Simulation summary

Crystal  Symmetry  System  Theory  Remark  Result
Sc$_{4}$Ru$_{2}$PdZn  R$\bar{3}$m  -  r2SCAN  -  interband ε2 (3 eV) 12; interband ε2 (5 eV) 9.6
Cu$_{3}$AlSe$_{4}$  I$\bar{4}$2m  -  r2SCAN  metallic, and in good metals electrons carry most of the heat  bulk over shear modulus 4.02; longitudinal sound speed 4.31 km/s; transverse sound speed 1.86 km/s; mean sound speed 2.10 km/s; Debye temperature 227 K; minimum lattice thermal conductivity 0.59 W/(m K)
MgFeGaO$_{4}$  Imma  -  r2SCAN+U  -  formation energy -2.26 eV/atom
MnWO3(SeO4)  P21/c  -  r2SCAN+U+rVV10  -  formation energy -1.63 eV/atom
Rb$_{5}$Hf$_{2}$F$_{13}$  C2/m  -  HSE06  -  theoretical least direct gap 8.42 eV; theoretical band gap with spin-orbit coupling 8.38 eV; theoretical least direct gap with spin-orbit coupling 8.42 eV
Au$_{7}$P$_{10}$I  P$\bar{3}$1m  -  r2SCAN with spin–orbit coupling  The undoped crystal's own electrons and holes change the coefficient by 10 μV/K or more up to 10¹⁸ per cm³ at 600 K and up to 10¹⁹ at 900 K, and the second set's often at heavier doping and lower temperature too. Those values, of which some even have their sign reversed, hang on the gap, and on giving electrons and holes the same relaxation time. r2SCAN usually makes a gap too narrow. HSE06 gives these bands a gap of 0.83 eV  undoped Seebeck coefficient with scattering by density of states (300 K) -921 μV/K; undoped Seebeck coefficient with scattering by density of states (600 K) -490 μV/K; undoped Seebeck coefficient with scattering by density of states (900 K) -335 μV/K
YAl$_{3}$N$_{4}$(010)  Cm  -  r2SCAN  -  surface energy 1.22 J/m2
ordered Ga$_{0.2}$Al$_{0.8}$Sb(100)  I$\bar{4}$m2  8.7 Å thick layer  HSE03  -  surface ionization energy 5.11 eV
CsY(SeO$_{3}$)$_{2}$  Pa$\bar{3}$  -  r2SCAN  -  bulk over shear modulus 1.28; longitudinal sound speed 4.08 km/s; transverse sound speed 2.52 km/s; mean sound speed 2.78 km/s; Debye temperature 320 K; minimum lattice thermal conductivity 0.76 W/(m K)
FeNiAl$_{2}$  P4/mmm  -  r2SCAN  -  states at the Fermi level per eV per atom of its element (Fe 3d) 1.21; states at the Fermi level per eV per atom of its element (Ni 3d) 0.40; states at the Fermi level per eV per atom of its element (Al 3p) 0.14
Co$_{2}$AlSi  Fm$\bar{3}$m  +0.8% biaxial strain parallel to (110)  HISS  without LO-TO splitting  highest zone-center phonon frequency 382 cm-1
BaW$_{2}$TeO$_{9}$  P2$_{1}$  Te vacancy  r2SCAN with HSE06 band edges  -  unpaired electrons (charge +2) 0.00; unpaired electrons (charge +1) 1; unpaired electrons (charge 0) 2; unpaired electrons (charge -2) 0.00; unpaired electrons (charge -4) 0.00
SrRh$_{2}$(SeO$_{3}$)$_{4}$  P2/m  -  r2SCAN  -  mean phonon frequency (Sr) 125 cm-1; mean phonon frequency (Rh) 249 cm-1; mean phonon frequency (Se) 257 cm-1; mean phonon frequency (O) 447 cm-1
Sr$_{3}$Ga$_{4}$O$_{9}$  P$\bar{1}$  -  DD-RSH-CAM with spin-orbit coupling  -  theoretical excess of the least direct gap over the band gap by DD-RSH-CAM 0.05 eV
Sn$_{4}$Zn$_{2}$S$_{3}$Se$_{3}$  C2/m  pressurized to 4.5 GPa  MACE-MPA-0 (machine-learned potential)  -  volume 21.9 Å³/atom
InSe(0001) (P$\bar{6}$m2)/SrAl$_{4}$O$_{7}$(100) junction  -  -  r2SCAN+rVV10 with HSE06 band edges  -  valence offset (film less substrate) 0.878 eV; conduction offset (film less substrate) -3.61 eV
Ba$_{4}$Nb$_{14}$O$_{23}$  Cmmm  -  r2SCAN  -  elastic constant (C11) 295 GPa; elastic constant (C12) 111 GPa; elastic constant (C13) 94.7 GPa; elastic constant (C22) 307 GPa; elastic constant (C23) 88.5 GPa; elastic constant (C33) 464 GPa
TiSn3O8  Immm  Sn on Ti's site, in the growth that favours it most  r2SCAN with HSE06 band edges  Its formation energy is below zero at every Fermi level, so either the crystal takes up this defect in bulk, or a competing phase that would limit it isn't listed  formation energy with Fermi level at valence band top (charge 0) -0.29 eV
Ga2Te3  Cc  Zn on Ga's site, site 4a at 0 0.09 0, in the growth that favours it most  r2SCAN+rVV10 with HSE06 band edges  -  formation energy with Fermi level in mid gap 0.12 eV
CaCoNp$_{2}$N$_{4}$  Cmcm  -  r2SCAN  -  site moments (Co) -1.87 μB; site moments (Np) 2.33 μB
cubic Y$_{2}$O$_{3}$  -  oxygen–yttrium divacancy (V$_{O}$–V$_{Y}$)  r2SCAN  -  lowest energy found relative to the nearest pair (charge -1, 4.0 Å apart) 1.58 eV; lowest energy found relative to the nearest pair (charge -1, 4.22 Å apart) 1.70 eV; lowest energy found relative to the nearest pair (charge -1, 4.47 Å apart) 1.81 eV; lowest energy found relative to the nearest pair (charge -1, 4.49 Å apart) 1.79 eV; lowest energy found relative to the nearest pair (charge -1, 4.5 Å apart) 1.42 eV; lowest energy found relative to the nearest pair (charge -1, 4.51 Å apart) 1.59 eV
La$_{2}$RuAu  Amm2  -  r2SCAN  -  permittivity at 633 nm (ε1) 0.32; permittivity at 633 nm (ε2) 18
Ir2TaIn  P4/mmm  -  r2SCAN  -  electrons per atom (filled shells, In 5p) 2.2; band centre from the Fermi level (filled shells, In 5p) -4.70 eV
Zn$_{2}$(SeO$_{3}$)F$_{2}$  Pnma  -  r2SCAN  -  distance to the next valence band 0.00 eV
NbRu35  P-6m2  no spin  r2SCAN  -  density 12.31 g/cm³; cohesive energy 6.31 eV/atom; states at Fermi level 0.756 per eV per atom
AgCr$_{2}$F$_{7}$  Pnma  -  HSE06  -  theoretical least direct gap 4.23 eV
Li2Nb2Se3S  P3m1  -  PBEsol  -  theoretical smallest direct gap 1.207 eV
interface between a-Y$_{0.6}$Zr$_{0.4}$O$_{1.7}$ and InGaP$_{2}$  -  -  dielectric-dependent PBE0  a learned potential made the glass; this method failed its lab check  theoretical insulator gap 5.831 eV
CsSc$_{5}$S$_{8}$  C2/m  temp. 600 K  r2SCAN  -  lattice thermal conductivity (a) 1.1 W/(m K); lattice thermal conductivity (b) 2.4 W/(m K); lattice thermal conductivity (c) 0.92 W/(m K)
C$_{16}$H$_{8}$Te$_{3}$  P2$_{1}$2$_{1}$2$_{1}$  -  vdW-DF-cx  -  theoretical smallest direct gap 2.025 eV
Ti$_{2}$Rh$_{2}$Zn  Immm  -  r2SCAN  -  unscreened plasma energy of free electrons 4.03 eV; least unscreened plasma energy over polarisations 3.40 eV; lowest plasmon 13.27 eV; sunlight absorbed by an opaque piece 43 %; daylight through a 10 nm film 21 %; width of hyperbolic range 0.00 eV
Mg$_{4}$PdAl  I422  -  BEEF-vdW  -  formation energy -0.29 eV/atom